Computed values

Q: What does AM05 give for GaAuTe2 (space group I-42d)?
A: The cell volume V (Z = 4) is 475.6 Å³.

Task: estimate the r2SCAN meta-GGA result for IrSrO3 (space group P-1).
Answer: cell volume V 379.2 Å³, number of atoms in the cell 30 and volume per atom 12.64 Å³

Task: estimate the DFT (PBE) result for Sn2CuAu (space group Pnnm).
Answer: cell volume V 172.5 Å³ and number of atoms in the cell 8

Task: estimate the GFN1-xTB (tight binding) result for SnSi5C2 (space group Pmm2) (remark: doubtful: it relaxed to a cell whose proportions differ from the given one's by over 8%).
Answer: cell volume V 117.9 Å³ and number of formula units Z 1

Q: What does r2SCAN meta-GGA give for PbO2 (lead dioxide) (space group I4/m)?
A: The cell volume V is 424.3 Å³, the number of formula units Z is 8 and the volume per atom is 17.68 Å³.

Task: estimate the PET-OMAD-S (machine-learned potential) result for Nb3IrPt2 (space group P4/mmm).
Answer: cell volume V (6 atoms) 94.43 Å³

Q: What does DFT (PBEsol) give for BiGaSc2O6 (space group Cm)?
A: The cell volume V is 235.5 Å³ and the number of atoms in the cell is 20.

Task: estimate the r2SCAN+U result for LiNiCrB2O6 (space group R3).
Answer: cell volume V (hexagonal axes) 284.8 Å³ and number of atoms in the cell 33

Task: estimate the r2SCAN meta-GGA result for Sc5ZnSe4 (space group I4/m).
Answer: cell volume V 408.4 Å³ and number of formula units Z 2

Task: estimate the r2SCAN meta-GGA result for DyCu3S3 (space group R-3).
Answer: cell volume V (hexagonal axes, Z = 6) 730.8 Å³

Task: estimate the r2SCAN meta-GGA result for InSe (space group C2/m).
Answer: cell volume V 228.2 Å³ and number of formula units Z 4

Q: What does DFT (PBEsol) give for RbKTeSe (space group P3m1)?
A: The cell volume V is 157.7 Å³, the number of formula units Z is 1 and the volume per atom is 39.43 Å³.

Task: estimate the r2SCAN meta-GGA result for β-calcium borohydride (space group P4_2/m).
Answer: cell volume V 195.6 Å³, number of formula units Z 2 and volume per atom 8.890 Å³

Task: estimate the Stillinger-Weber (force field) result for Hg3CdTe4 (space group P-4m2).
Answer: cell volume V 270.2 Å³ and number of atoms in the cell 8

Q: What does optB88-vdW give for Ti3S5Se (space group R3)?
A: The cell volume V (hexagonal axes, Z = 3) is 532.9 Å³ and the volume per atom is 19.74 Å³.

Task: estimate the r2SCAN meta-GGA result for G-phase Ni16Nb6Si7.
Answer: cell volume V (116 atoms) 1394 Å³